- Ba2MgAl2As4 in C2/m, neutral O interstitial, 36-atom cell, from the pure elements: PBEsol+D3(BJ) (remark: doubtful: it includes the strain energy of another functional's geometry) formation energy -2.89 eV
- Mg$_{5}$Zn$_{3}$O$_{8}$ in Pm, neutral oxygen vacancy (site 6 of 8), 32 atoms per supercell, pure elements as reference: DFT (PBEsol) formation energy 5.31 eV
- Ru4IrNiAl6 in P4mm, No. 99, V_Al^{×} defect (site 5 of 6), 48-atom cell, μi = μi(pure element): DFT (r2SCAN) formation energy 4.75 eV
- Sc3Pd12Sb in P4/mmm, neutral Sb-on-Pd antisite (site 2 of 5), 32-atom cell, from the pure elements: PET-MAD-S 1.6 (machine-learned potential) formation energy 2.13 eV
- SrCa3Zn in Cm, neutral Zn-on-Sr antisite (12-fold site), 30-atom cell, from the pure elements: DFT (PBEsol) formation energy 0.58 eV
- Li2In2STe3 in C2, neutral S-on-Te antisite (site 1 of 2), 32-atom cell, from the pure elements: hybrid DFT (HSE06) formation energy -0.37 eV
- BaSi7N10 in Pc, neutral Si vacancy, site 2a at 0.42 0.03 0.34, Si-rich: DFT (r2SCAN) formation energy 9.76 eV
- Ti$_{2}$IrPtCu$_{2}$Al$_{2}$ in P$\bar{4}$m2, neutral platinum vacancy, 32 atoms per supercell, pure elements as reference: DFT (PBEsol) formation energy 3.33 eV
- Mn$_{4}$ZnGaC$_{2}$ in P$\bar{6}$m2, neutral carbon vacancy, 32 atoms per supercell, pure elements as reference: r2SCAN+rVV10 formation energy 0.90 eV
- Zn4HfSnO8 in P2/m, neutral H interstitial, 28-atom cell, from the pure elements: DFT (PBEsol) formation energy 0.21 eV
- Sr$_{4}$PdZn$_{3}$ in Pmm2, neutral strontium vacancy (next to 4 Pd, 6 Sr and 3 Zn), 32 atoms per supercell, pure elements as reference: r2SCAN+SOC (remark: doubtful: it includes the strain energy of another functional's geometry) formation energy 1.77 eV
- Ba$_{2}$SrAg$_{6}$ in P$\bar{3}$1m, neutral hydrogen at an interstitial site, 27 atoms per supercell, pure elements as reference: optB88-vdW (remark: doubtful: it includes the strain energy of another functional's geometry) formation energy -0.07 eV
- Ba3Zn5In2O11 in F-43m, neutral Ba vacancy, Ba-rich: DFT (r2SCAN) formation energy 7.82 eV
- CsLiMgS$_{2}$ in C2/m, neutral magnesium vacancy, 30 atoms per supercell, pure elements as reference: vdW-DF2 (remark: doubtful: it includes the strain energy of another functional's geometry) formation energy 5.36 eV
- Zr$_{3}$Ta$_{3}$Al$_{2}$C$_{4}$ in P3m1, neutral tantalum vacancy (site 1 of 3), 36 atoms per supercell, pure elements as reference: hybrid DFT (HSE06) (remark: doubtful: it includes the strain energy of another functional's geometry) formation energy 4.33 eV
- In6Ga2N5As3 in P3m1, neutral In vacancy (site 3 of 6), 48-atom cell, from the pure elements: r2SCAN+D3(BJ) (remark: doubtful: it includes the strain energy of another functional's geometry) formation energy 5.32 eV
- Zr$_{3}$Ti$_{4}$NiSi$_{8}$ in Pm, neutral titanium vacancy (7-fold site), 32 atoms per supercell, pure elements as reference: r2SCAN+SOC (remark: doubtful: it includes the strain energy of another functional's geometry) formation energy 3.44 eV
- Sc$_{2}$Hf$_{3}$N$_{4}$ in P$\bar{3}$m1, neutral scandium vacancy, under scandium-rich conditions: DFT (r2SCAN) formation energy 4.16 eV
- uranium oxyselenide (UOSe) in P4/nmm, neutral uranium vacancy, 24 atoms per supercell, pure elements as reference: SevenNet-0 (machine-learned potential) formation energy 4.03 eV
- CdSnSiO$_{5}$ in C2/c, neutral silicon vacancy, 48 atoms per supercell, pure elements as reference: DFT (r2SCAN) formation energy 13.37 eV
- In$_{3}$AlP$_{2}$Sb$_{2}$ in Fmm2, neutral antimony vacancy, 32 atoms per supercell, pure elements as reference: DFT (r2SCAN) formation energy 2.20 eV
- Mo$_{4}$Co$_{3}$ in Cmmm, neutral carbon at an interstitial site, Co-rich environment, 28 atoms per supercell: DFT (PBEsol) formation energy 0.94 eV
- La$_{2}$Rh$_{4}$AgAs$_{3}$ in P$\bar{4}$m2, neutral rhodium vacancy (site 1 of 3), 30 atoms per supercell, pure elements as reference: SCAN+rVV10 (remark: doubtful: it includes the strain energy of another functional's geometry) formation energy 1.60 eV
- Pb$_{3}$SnTe$_{4}$ in P4/mmm, neutral tin vacancy, under tin-rich conditions: r2SCAN+rVV10 formation energy 0.62 eV
- Sr$_{3}$Si$_{5}$ in P31m, neutral helium at an interstitial site, 24 atoms per supercell, pure elements as reference: PET-OMAD-S (machine-learned potential) formation energy 0.40 eV
- Sc$_{2}$In$_{3}$Ga$_{3}$N$_{8}$ in Cm, neutral nitrogen vacancy (site 8 of 8), 32 atoms per supercell, pure elements as reference: hybrid DFT (HSE06) (remark: doubtful: it includes the strain energy of another functional's geometry) formation energy 2.79 eV
- MgScAlO$_{4}$ in Imma, neutral fluorine at an interstitial site, 28 atoms per supercell, pure elements as reference: DFT-LDA (remark: doubtful: it includes the strain energy of another functional's geometry) formation energy 0.56 eV
- Zr$_{4}$BN$_{3}$ in Pm$\bar{3}$m, neutral boron vacancy, 32 atoms per supercell, pure elements as reference: vdW-DF3-opt2 (remark: doubtful: it includes the strain energy of another functional's geometry) formation energy 0.81 eV
- In5Al3P7Sb in Pm, neutral Al-on-In antisite (site 2 of 5), 32-atom cell, from the pure elements: TPSS (remark: doubtful: it includes the strain energy of another functional's geometry) formation energy -0.94 eV
- Sn$_{2}$OF$_{2}$ in C2/m, neutral oxygen vacancy, 30 atoms per supercell, pure elements as reference: r2SCAN+rVV10 formation energy 4.22 eV
- Au2Cu2SnSb in I4mm, neutral Au vacancy (next to 1 Au, 4 Cu, 4 Sb and 1 Sn), 30-atom cell, from the pure elements: SCAN+rVV10 (remark: doubtful: it includes the strain energy of another functional's geometry) formation energy 1.06 eV
- Ga$_{2}$GeO$_{5}$ in Pnnm, neutral germanium vacancy, under germanium-rich conditions: DFT (r2SCAN) formation energy 9.42 eV